r2SCAN+rVV10 predicts that Ba2CaP2 (space group P21/c) has a Pugh ratio (K/G) of 2.44, a longitudinal sound velocity of 3.84 km s⁻¹, a transverse sound velocity of 1.98 km s⁻¹, a Debye sound velocity vD of 2.21 km s⁻¹, a TD of 205 K and a minimum phonon thermal conductivity of 0.42 W/(m·K).